DFT results

MS0 gives Ta2Ir (space group I4/mmm) a conventional cell volume of 98.26 Å³ and a number of atoms in the cell of 6.

SevenNet-0 (machine-learned potential) predicts that Sr2ZrNbO6 (space group I4/m) has a volume of the unit cell of 279.3 Å³ and a number of atoms in the cell of 20.

DFT-PBE gives CuNiRh (space group P3m1, no. 156) a unit-cell volume of 37.82 Å³ and a number of formula units Z of 1.

PET-MAD-S 1.6+D3(BJ) (machine-learned potential) gives Hg6MgTe7 (space group R3m, no. 160) a volume of the unit cell (hexagonal axes, 42 atoms) of 1454 Å³.

DFT-r2SCAN predicts that LuMgRbS3 (space group Cmcm, no. 63) has a volume of the unit cell (Z = 4) of 629.5 Å³.

DFT-PBEsol predicts that Hf4SiC (space group Imma) has a cell volume V of 448.5 Å³ and a number of atoms in the cell of 24.

vdW-DF-cx gives AgCuLa2Si2 (space group P-6m2, no. 187) a unit cell volume of 132.8 Å³, a number of atoms in the cell of 6 and a volume per atom of 22.14 Å³.

DFT-r2SCAN predicts that Ca2Rh4SnSb3 (space group P-4m2) has a cell volume V (10 atoms) of 210.8 Å³.

r2SCAN+rVV10 gives O6TaTlW (space group Ima2, no. 46) a unit cell volume of 558.0 Å³ and a number of atoms in the cell of 36.

r2SCAN+rVV10 gives C2H6S2 (space group P21/c, no. 14) a cell volume V of 442.4 Å³ and a number of formula units Z of 4.

HSEsol gives AlCuTa (space group Imma, no. 74) a unit cell volume of 169.6 Å³ and a number of atoms in the cell of 12.

DFT-r2SCAN gives Ca2O6SnZr (space group Pm, no. 6) a unit cell volume (Z = 1) of 137.0 Å³ and a volume per atom of 13.70 Å³.

r2SCAN+rVV10 predicts that Ag12In11NbSe36Zn12 (space group Cm, no. 8) has a unit cell volume of 3702 Å³ and a number of atoms in the cell of 144.

DFT-r2SCAN predicts that MgAgAs-type GePtTi has a unit-cell volume (12 atoms) of 210.3 Å³ and a volume per atom of 17.53 Å³.

DFT-r2SCAN predicts that AuNaS (space group Ccce, no. 68) has a unit cell volume of 2208 Å³, a number of formula units Z of 32 and a volume per atom of 23.00 Å³.

DFT-PBEsol predicts that K4AgAu (space group I422) has a conventional cell volume of 438.8 Å³ and a number of formula units Z of 2.

DFT-r2SCAN predicts that BaLa2MnSe5 (space group I4/mcm, no. 140) has a unit cell volume (36 atoms) of 1003 Å³ and a volume per atom of 27.86 Å³.

DFT-r2SCAN gives GeRhSc (space group P-62m, no. 189) a unit cell volume of 147.5 Å³ and a number of atoms in the cell of 9.

DFT-HSE06 predicts that MnP-type ZrTe (space group Pnma) has a unit-cell volume (Z = 4) of 193.8 Å³.

PET-OMAD-S (machine-learned potential) predicts that C7GePb2Si6 (space group R3m, no. 160) has a conventional cell volume (hexagonal axes) of 634.3 Å³ and a number of formula units Z of 3.

rev-vdW-DF2 predicts that AgS4Sb2 (space group R-3m, no. 166) has a cell volume (hexagonal axes) of 464.5 Å³, a number of atoms in the cell of 21 and a volume per atom of 22.12 Å³.

DFT-PBEsol gives SSnZn (space group P3m1, no. 156) a unit cell volume of 60.13 Å³ and a number of formula units Z of 1.

r2SCAN+rVV10 gives AsISe (space group P212121, no. 19) a cell volume of 358.2 Å³ and a number of atoms in the cell of 12.

DFT-PBEsol predicts that Hf3N8Si3 (space group R-3m, no. 166) has a volume of the conventional unit cell (hexagonal axes, Z = 3) of 448.0 Å³.

HISS+SOC predicts that Rh5W3 (space group Amm2, no. 38) has a unit cell volume (16 atoms) of 224.6 Å³ and a volume per atom of 14.04 Å³.

rev-vdW-DF2 gives Y2In2SeS5 (space group Cm) a unit cell volume of 517.2 Å³ and a number of formula units Z of 2.

MACE-MPA-0 (machine-learned potential) predicts that Ag5In3O4 (space group Cm, no. 8) (remark: doubtful: it relaxed to a cell whose proportions differ from the given one's by over 8%) has a unit cell volume (24 atoms) of 467.4 Å³.

DFT-HSE06 gives O2PtRb2 (space group Immm, no. 71) a cell volume of 183.0 Å³ and a number of formula units Z of 2.

r2SCAN+rVV10 predicts that RbMn3AlO8 (space group R-3m) has a conventional cell volume (hexagonal axes, Z = 3) of 560.8 Å³ and a volume per atom of 14.38 Å³.

DFT-PBE predicts that YCu (space group Pm-3m) has a unit-cell volume of 42.35 Å³ and a number of formula units Z of 1.

PET-MAD-S 1.6 (machine-learned potential) gives C2Mo3 (space group C2/m, no. 12) a conventional cell volume of 230.7 Å³ and a number of atoms in the cell of 20.

DFT-PBE predicts that CdNiO3Zn (space group Imm2, no. 44) has a unit cell volume of 161.5 Å³, a number of formula units Z of 2 and a volume per atom of 13.46 Å³.